First-principles data

Q: What does r2SCAN meta-GGA give for RbPaV2O8 in P-3m1, no. 164?
A: The energy above the ground-state hull is 0.0 meV atom⁻¹, the cohesion energy is 6.20 eV/atom, the volumetric mass density is 3.94 g/cm^3 and the SOC-corrected formation energy is -2.942 eV/atom.

Task: estimate the r2SCAN+U+rVV10 result for HgMn5Br12 in C2/m, no. 12.
Answer: electron band mass 2.30 m_e

Q: What does r2SCAN+U give for FeGaF6 in R-3, no. 148?
A: The Weiss temperature θ_W is -26 K.

Task: estimate the HSEsol result for ordered Rb0.5K0.5Te in Pmc21, no. 26.
Answer: average volume per atom 36.6 Å^3/atom

Task: estimate the r2SCAN meta-GGA result for Ba2CaO3 in P-3m1, no. 164.
Answer: B/G 1.99, longitudinal wave velocity 5.10 km/s, transverse sound velocity 2.80 km/s, mean acoustic wave velocity 3.12 km/s, T_Debye 350 K and amorphous limit of the lattice thermal conductivity 0.85 W/mK

Task: estimate the r2SCAN meta-GGA result for X1-Gd2SiO5.
Answer: √⟨u_a²⟩ of O at 298 K 0.086 Å, b-axis RMS displacement of O at 298 K 0.090 Å and rms thermal displacement of O atoms parallel to c at 298 K 0.088 Å

Q: What does MACE-MPA-0 (machine-learned potential) give for Ti8Ga4CN3 in P-3m1, no. 164?
A: The elastic constant C44 is 99.68 GPa and the ν_H is 0.226.

Task: estimate the r2SCAN meta-GGA result for K2Tl4O7 in P-31m, no. 162.
Answer: V_zz(K) -2.73 ×10²¹ V/m², (V_xx − V_yy)/V_zz at the K site 0.00, absolute value of the nuclear quadrupole coupling constant of potassium 3.99 MHz and maximum potassium nuclear quadrupole resonance (NQR) frequency 1.99 MHz